With r2SCAN, we obtain for Co2NbW (space group P-3, trigonal) a net magnetic moment of 3.6 μB per formula unit.